First-principles data

Within r2SCAN+rVV10, C$_5$H$_{15}$NO$_6$P$_2$ [P$\bar{1}$, no. 2] is found to have a shear modulus μ of 7.5 GPa, a Young's modulus E of 18.9 GPa, a negative ratio of transverse to axial strain of 0.26, a calculated density of 1.69 g/cm³, a bulk modulus −V(∂P/∂V) of 9.8 GPa and a universal anisotropy of 3.9.
Within r2SCAN meta-GGA, Sr$_2$In [I4/mmm, no. 139] is found to have a shear modulus μ of 13.6 GPa, a Young's modulus E of 33.4 GPa, a negative ratio of transverse to axial strain of 0.22, a calculated density of 3.92 g/cm³, a bulk modulus −V(∂P/∂V) of 20.1 GPa and a universal anisotropy of 0.51.
PdAuO$_2$ [C2/m, no. 12] was studied in r2SCAN meta-GGA, where its shear modulus μ equals 34 GPa and its Young's modulus E equals 94 GPa.
Within r2SCAN meta-GGA, Tm$_4$RhIn [F$\bar{4}$3m, no. 216] is found to have a shear modulus μ of 36.4 GPa, a Young's modulus E of 93.2 GPa, a negative ratio of transverse to axial strain of 0.28, a calculated density of 9.90 g/cm³, a bulk modulus −V(∂P/∂V) of 70.8 GPa and a universal anisotropy of 0.00.
TlCuTiTe$_3$ [P2$_1$/m, no. 11] was studied in r2SCAN meta-GGA, where its shear modulus μ equals 15 GPa and its Young's modulus E equals 39 GPa.
YNbB$_4$ [P6/mmm, no. 191] was studied in r2SCAN meta-GGA, where its shear modulus μ equals 221 GPa, its Young's modulus E equals 499 GPa, its negative ratio of transverse to axial strain equals 0.13, its calculated density equals 5.98 g/cm³, its bulk modulus −V(∂P/∂V) equals 224 GPa and its universal anisotropy equals 0.15.
Ba$_{40}$MoGeBi$_{14}$O$_{16}$ [I4/mmm, no. 139] was studied in r2SCAN+rVV10, where its shear modulus μ equals 15 GPa and its Young's modulus E equals 41 GPa.
NaZn$_4$P$_3$ [R$\bar{3}$m, no. 166] was studied in r2SCAN meta-GGA, where its shear modulus μ equals 36.5 GPa, its Young's modulus E equals 90.5 GPa, its negative ratio of transverse to axial strain equals 0.24, its calculated density equals 4.25 g/cm³, its bulk modulus −V(∂P/∂V) equals 53.5 GPa and its universal anisotropy equals 0.89.
Mn$_3$NiPt$_4$ [Cmmm, no. 65] was studied in r2SCAN meta-GGA, where its shear modulus μ equals 90.6 GPa, its Young's modulus E equals 234 GPa, its negative ratio of transverse to axial strain equals 0.29, its calculated density equals 14.6 g/cm³, its bulk modulus −V(∂P/∂V) equals 189 GPa and its universal anisotropy equals 0.60.
Within r2SCAN meta-GGA, Zr$_3$Ni$_2$RhAl$_3$ [P$\bar{6}$2m, no. 189] is found to have a shear modulus μ of 59.1 GPa, a Young's modulus E of 157 GPa, a negative ratio of transverse to axial strain of 0.33, a calculated density of 6.48 g/cm³, a bulk modulus −V(∂P/∂V) of 151 GPa and a universal anisotropy of 1.6.
Within r2SCAN meta-GGA, Sr$_2$ZnAl [Amm2, no. 38] is found to have a shear modulus μ of 16.6 GPa, a Young's modulus E of 41.7 GPa, a negative ratio of transverse to axial strain of 0.26, a calculated density of 3.43 g/cm³, a bulk modulus −V(∂P/∂V) of 28.7 GPa and a universal anisotropy of 1.0.
Ga$_{14}$O$_{20}$S [P$\bar{1}$, no. 2] was studied in r2SCAN meta-GGA, where its shear modulus μ equals 72 GPa and its Young's modulus E equals 190 GPa.
Within r2SCAN meta-GGA, Hf$_6$CI$_{12}$ [R$\bar{3}$, no. 148] is found to have a shear modulus μ of 8 GPa and a Young's modulus E of 19 GPa.
ZrV$_2$Se$_4$ [Cm, no. 8] was studied in r2SCAN meta-GGA, where its shear modulus μ equals 42.0 GPa, its Young's modulus E equals 104 GPa, its negative ratio of transverse to axial strain equals 0.23, its calculated density equals 5.71 g/cm³, its bulk modulus −V(∂P/∂V) equals 64.7 GPa and its universal anisotropy equals 0.27.
In the lab, NbS4 (amorphous) shows a density of 3.38 g/cm³ (mechanochemically prepared powder, gas pycnometry). Within r2SCAN+rVV10, NbS$_4$ [C2/c, no. 15] is found to have a shear modulus μ of 11.1 GPa, a Young's modulus E of 28.7 GPa, a negative ratio of transverse to axial strain of 0.29, a calculated density of 3.27 g/cm³, a bulk modulus −V(∂P/∂V) of 17.6 GPa and a universal anisotropy of 6.8.
Sr5Ga6 [Cmmm] was studied in r2SCAN meta-GGA, where its shear modulus μ equals 21.6 GPa, its Young's modulus E equals 53.7 GPa, its negative ratio of transverse to axial strain equals 0.24, its calculated density equals 4.34 g/cm³, its bulk modulus −V(∂P/∂V) equals 34.2 GPa and its universal anisotropy equals 0.43.
Within r2SCAN meta-GGA, CuFeSe$_2$ [P$\bar{4}$2m, no. 111] is found to have a shear modulus μ of 20 GPa and a Young's modulus E of 51 GPa.
Within r2SCAN meta-GGA, Ca$_2$Rh$_2$Al$_3$ [C2/m, no. 12] is found to have a shear modulus μ of 39.7 GPa, a Young's modulus E of 101 GPa, a negative ratio of transverse to axial strain of 0.28, a calculated density of 4.39 g/cm³, a bulk modulus −V(∂P/∂V) of 71.0 GPa and a universal anisotropy of 1.4.
Nb2SeS3 [R-3m] was studied in r2SCAN+rVV10, where its shear modulus μ equals 24.8 GPa, its Young's modulus E equals 62.9 GPa, its negative ratio of transverse to axial strain equals 0.27, its calculated density equals 4.83 g/cm³, its bulk modulus −V(∂P/∂V) equals 37.3 GPa and its universal anisotropy equals 7.1.
NaBiSe$_2$ [R$\bar{3}$m, no. 166] was studied in r2SCAN+rVV10, where its shear modulus μ equals 25 GPa and its Young's modulus E equals 63 GPa.
Within r2SCAN+U, Tl3WF7 [R3m] is found to have a shear modulus μ of 8.6 GPa, a Young's modulus E of 23.7 GPa, a negative ratio of transverse to axial strain of 0.38, a calculated density of 7.56 g/cm³, a bulk modulus −V(∂P/∂V) of 32.0 GPa and a universal anisotropy of 3.8.
Heusler Co2ZrSn [Fm-3m] was studied in DFT (PBEsol), where its shear modulus μ equals 83 GPa and its Young's modulus E equals 215 GPa.
LaCo$_2$ [R3m, no. 160] was studied in r2SCAN meta-GGA, where its shear modulus μ equals 30.4 GPa, its Young's modulus E equals 80.6 GPa, its negative ratio of transverse to axial strain equals 0.33, its calculated density equals 8.48 g/cm³, its bulk modulus −V(∂P/∂V) equals 75.9 GPa and its universal anisotropy equals 0.55.
Sr$_2$NiRuZn$_6$ [R$\bar{3}$m, no. 166] was studied in r2SCAN meta-GGA, where its shear modulus μ equals 25.8 GPa, its Young's modulus E equals 68.6 GPa, its negative ratio of transverse to axial strain equals 0.33, its calculated density equals 5.98 g/cm³, its bulk modulus −V(∂P/∂V) equals 67.5 GPa and its universal anisotropy equals 3.9.